First-principles data

SnSi3Ge4C8 in Fmm2 | r²SCAN+D3(BJ)-ATM (remark: doubtful: it includes the strain energy of another functional's geometry) | energy of mixing from SiGeC2 and SnGeC2 in the P-4m2 structure 13.77 meV/atom